{"compound": "intermetallic Sc2Zr3Sn4", "space_group": "P21/c", "method": "r²SCAN", "energy above the convex hull [meV/atom]": 36, "E_coh [eV/atom]": 4.89, "electronic density of states at the Fermi level N(EF) [per eV per atom]": 0.63, "unenhanced Sommerfeld coefficient γ [mJ/(mol K²)]": 13.32, "density [g/cm3]": 6.60, "DFT+SOC formation energy [eV/atom]": -0.649}
{"compound": "Co5WSi4 (cobalt tungsten silicide)", "space_group": "P4/mmm", "method": "PBEsol+DMFT", "Sommerfeld coefficient [mJ/(mol K²)]": 38.83}
{"compound": "MgTi2B6 (magnesium titanium boride)", "space_group": "P6/mmm", "method": "PBEsol+DMFT", "Sommerfeld coefficient [mJ/(mol K²)]": 4.509}
{"compound": "Sc3Ni11Si4 (scandium nickel silicide)", "space_group": "P63/mmc", "method": "r²SCAN", "energy above the convex hull [meV/atom]": 85, "E_coh [eV/atom]": 5.15, "electronic density of states at the Fermi level N(EF) [per eV per atom]": 0.74, "unenhanced Sommerfeld coefficient γ [mJ/(mol K²)]": 31.3, "density [g/cm3]": 6.68}
{"compound": "intermetallic Ti3Ru4Al", "space_group": "Fmmm", "method": "PBEsol+DMFT", "Sommerfeld coefficient [mJ/(mol K²)]": 6.872}
{"compound": "intermetallic Ru3Pd3Al5Sn", "space_group": "Cmm2", "system": "-1% equibiaxial strain in (001)", "method": "PBEsol+DMFT", "Sommerfeld coefficient [mJ/(mol K²)]": 6.82}
{"compound": "ordered Hf0.5Ti0.5Rh2Zn", "space_group": "P4/mmm", "method": "r²SCAN", "energy above the convex hull [meV/atom]": 5, "E_coh [eV/atom]": 5.34, "electronic density of states at the Fermi level N(EF) [per eV per atom]": 0.14, "unenhanced Sommerfeld coefficient γ [mJ/(mol K²)]": 1.28, "density [g/cm3]": 11.04, "DFT+SOC formation energy [eV/atom]": -0.874}
{"compound": "NiZr3S6 (nickel zirconium sulfide)", "space_group": "P-31c", "method": "r²SCAN", "energy above the convex hull [meV/atom]": 61, "E_coh [eV/atom]": 5.52, "electronic density of states at the Fermi level N(EF) [per eV per atom]": 0.34, "unenhanced Sommerfeld coefficient γ [mJ/(mol K²)]": 8.1, "density [g/cm3]": 4.42}
{"compound": "intermetallic HfMn2Be3", "space_group": "P6/mmm", "system": "double counting: fixed, bands: r2scan, kelvin: 600", "method": "r²SCAN+DMFT at 600 K with a fixed double counting", "minimum of the magnetic-ion character at the VBM and at the CBM (DMFT, 0 if gapless or if the gap is set by a wide band) [%]": 0.00, "electronic heat capacity coefficient by DMFT [mJ/(mol K²)]": 31.8}
{"compound": "Ga2B3P5", "space_group": "Imm2", "method": "r²SCAN", "isotropically averaged linear thermal expansion coefficient (TEC) at 300 K [×10⁻⁶ K⁻¹]": 3.784, "Grüneisen parameter at 300 K": 0.697, "heat capacity at 300 K under constant pressure [J/(mol K)]": 180.4, "S(298.15 K) [J/(mol K)]": 163.1}
{"compound": "intermetallic Sc3Al", "space_group": "P63/mmc", "method": "a learned potential, quasi-harmonic to first order, at constant pressure, without any electrons' part, on a structure that the potential relaxed and DFT didn't", "constant-pressure heat capacity at 300 K from a machine-learning potential [J/(mol K)]": 94.4}
{"compound": "intermetallic RhPd2Zn5", "space_group": "I4/mmm", "method": "r²SCAN", "energy above the convex hull [meV/atom]": 40, "E_coh [eV/atom]": 3.08, "electronic density of states at the Fermi level N(EF) [per eV per atom]": 0.23, "unenhanced Sommerfeld coefficient γ [mJ/(mol K²)]": 4.40, "density [g/cm3]": 9.68}